DFT results

Ca2NiRhO6 (P21/c); r2SCAN+U shifted to the HSE06 gap; refractive index along the b axis at 589 nm 2.60; principal refractive index at 589 nm (axis close to the bc-plane normal) 2.95; 589 nm refractive index for polarization 4° off the c-axis 2.91